DFT results

Formula; Symmetry; Method; Result
Cu2Al; Cmcm; DFT-PBEsol; "unit cell volume 146.9 Å³; number of atoms in the cell 12"
HfCo2PtSi4; Pm; SevenNet-0 (machine-learned potential); "unit-cell volume 111.5 Å³; number of formula units Z 1"